Calculated properties

According to HSE06, the vacancy-fluorine pair (VIn–FO) in bixbyite In2O3 in Ia-3, cubic (remark: the host may rearrange around F_O–v_In(+1)) has a net spin moment at charge +1 of 1 Bohr magnetons.